Computed values

According to HISS, monoclinic NaLi$_3$Be$_2$Te$_2$S$_2$ (Cm) (remark: doubtful: the cell and its end members may not have kept one structure) has an alloy formation enthalpy from the Cm parent compounds NaLi$_3$Be$_2$S$_4$ and NaLi$_3$Be$_2$Te$_4$ of 20.22 meV/atom.